DFT results

Al4PAsSb2 (No. 115) was studied in PET-OMat-S (machine-learned potential), where its cell volume (8 atoms) equals 207.7 Å³.
TeSe2 (No. 5) was studied in r2SCAN+D3(BJ), where its volume of the conventional unit cell (6 atoms) equals 173.2 Å³ and its volume per atom equals 28.87 Å³.
Zn2GeSe4 (I-42d) was studied in PET-OMAD-S (machine-learned potential), where its cell volume V (28 atoms) equals 648.4 Å³ and its volume per atom equals 23.16 Å³.
Within DFT-PBEsol, RuNiAl2 (No. 123) is found to have a conventional cell volume of 50.13 Å³ and a number of atoms in the cell of 4.
Al2PN (No. 123) was studied in optB88-vdW, where its unit cell volume (Z = 1) equals 50.71 Å³.
SrCuVSe3 (P21/m) was studied in DFT-r2SCAN, where its cell volume V equals 265.4 Å³ and its number of formula units Z equals 2.
Cs4ZnCl6 (Im-3m) was studied in DFT-PBEsol, where its unit cell volume equals 881.2 Å³ and its number of formula units Z equals 2.
Within DFT-PBEsol, ZnPb3S3Se (No. 160) is found to have a volume of the unit cell (hexagonal axes) of 566.2 Å³, a number of formula units Z of 3 and a volume per atom of 23.59 Å³.
Within DFT-r2SCAN, TiTa2Ge6 (No. 21) is found to have a conventional cell volume of 286.1 Å³ and a number of formula units Z of 2.
In2Al5N4As3 (No. 8) was studied in OFR2, where its volume of the unit cell equals 448.4 Å³ and its number of formula units Z equals 2.
Within rev-vdW-DF2, BiSbP2Te6 (No. 8) is found to have a cell volume (20 atoms) of 609.2 Å³.
Within DFT-r2SCAN, Ba2BiNbO6 (No. 12) is found to have a unit cell volume (Z = 2) of 315.4 Å³.
aluminium arsenide (No. 136) was studied in DFT-PBEsol, where its unit-cell volume (8 atoms) equals 192.4 Å³.
Within DFT-r2SCAN, ScFe2Ga (No. 139) is found to have a unit cell volume (8 atoms) of 118.2 Å³.
Within DFT-r2SCAN, ScTiNbB6 (No. 160) is found to have a cell volume (hexagonal axes) of 247.3 Å³ and a number of formula units Z of 3.
LiLaNi (No. 63) was studied in DFT-r2SCAN, where its cell volume (Z = 4) equals 267.7 Å³ and its volume per atom equals 22.31 Å³.
chalcopyrite CuInSe2 (I-42d) was studied in SG4, where its conventional cell volume equals 384.9 Å³, its number of atoms in the cell equals 16 and its volume per atom equals 24.06 Å³.
NaCl-type hafnium(IV) carbide was studied in DFT-r2SCAN, where its unit cell volume (Z = 4) equals 99.93 Å³.
InHgO (No. 123) was studied in DFT (LDA), where its unit cell volume (3 atoms) equals 53.50 Å³ and its volume per atom equals 17.83 Å³.
Li2MgGe2Te2Se2 (No. 166) was studied in r2SCAN+rVV10, where its cell volume (hexagonal axes) equals 612.9 Å³ and its number of atoms in the cell equals 27.
Within DFT-PBE, Sn2HfTiO6 (No. 225) is found to have a unit-cell volume of 526.3 Å³ and a number of atoms in the cell of 40.
HfLu (No. 187) was studied in rSCAN, where its unit cell volume equals 49.93 Å³, its number of atoms in the cell equals 2 and its volume per atom equals 24.97 Å³.
Within DFT-r2SCAN, La2(HPO3)3·2H2O (No. 2) is found to have a unit cell volume of 532.7 Å³ and a number of atoms in the cell of 46.
NaMg2GaTe4 (I-4) was studied in r2SCAN+rVV10, where its unit cell volume equals 537.0 Å³ and its number of formula units Z equals 2.